r2SCAN+rVV10 run on monoclinic CsI4 [P21/c] finished: volume per atom = 45.6 A^3/atom
r2SCAN+rVV10 run on monoclinic KAl2Br7 [P21/c] finished: phonon cutoff frequency = 459 1/cm, mean vibrational frequency = 146 1/cm, TD derived from the average phonon frequency = 280 K, maximum phonon gap width Δω_max = 75 1/cm, E_ZPE = 27.1 meV/atom, specific heat at constant volume at 298 K = 0.357 J g⁻¹ K⁻¹